First-principles data

r2SCAN meta-GGA gives ordered LiHf₀.₅Ti₀.₅PtGa (P4̄m2) an average volume per atom of 14.8 A^3/atom.